Ca2Fe3B5 in C2 was studied in DFT (r2SCAN), where its mean Bader charge (Ca) equals 1.36 e, its mean Bader charge (Fe) equals 0.04 e and its mean Bader charge (B) equals -0.57 e.

beta-Ni3Sb in Fm-3m was studied in DFT (r2SCAN), where its mean Bader charge (Ni) equals -0.09 e and its mean Bader charge (Sb) equals 0.27 e.